DFT results

crystal; symmetry; functional; result
CuAuIn4; P4/mmm; PBEsol; "C_p(300 K) 152.82 J/(mol K); standard entropy at 298.15 K 265.50 J/(mol K)"
ZnAu6Cu5; Immm; r2SCAN; "convex hull distance ΔE_hull 0.0 meV/atom; cohesive energy of the solid 3.54 eV per atom; N(E_F) 0.28 per eV per atom; bare electronic specific heat coefficient γ 8.0 mJ/(mol K²); density 14.74 g/cm³; formation energy E_f calculated with spin–orbit coupling (SOC) -0.100 eV per atom"
Al2Ga2Zn3; P-1; r2SCAN; "convex hull distance ΔE_hull 94 meV/atom; cohesive energy of the solid 2.37 eV per atom; N(E_F) 0.32 per eV per atom; bare electronic specific heat coefficient γ 5.25 mJ/(mol K²); density 5.47 g/cm³"
Zr26YP27; Fm-3m; a learned potential, quasi-harmonic to first order, at constant pressure, without any electrons' part, on a structure that the potential relaxed and DFT didn't; C_p at room temperature (MLIP) 1210 J/(mol K)
Sr3YPd8; R3m; r2SCAN; "convex hull distance ΔE_hull 52 meV/atom; cohesive energy of the solid 4.20 eV per atom; N(E_F) 0.56 per eV per atom; bare electronic specific heat coefficient γ 16.0 mJ/(mol K²); density 8.40 g/cm³"
RhRu2YB; P4/mmm; r2SCAN; "convex hull distance ΔE_hull 73 meV/atom; cohesive energy of the solid 6.15 eV per atom; N(E_F) 0.56 per eV per atom; bare electronic specific heat coefficient γ 6.55 mJ/(mol K²); density 9.23 g/cm³"
NbHf; Cmmm; PBEsol+DMFT; electronic specific-heat coefficient γ 9.266 mJ/(mol K²)
In2ZnIrBa; P4/mmm; r2SCAN; "convex hull distance ΔE_hull 63 meV/atom; cohesive energy of the solid 3.51 eV per atom; N(E_F) 0.60 per eV per atom; bare electronic specific heat coefficient γ 7.10 mJ/(mol K²); density 7.85 g/cm³; formation energy E_f calculated with spin–orbit coupling (SOC) -0.425 eV per atom"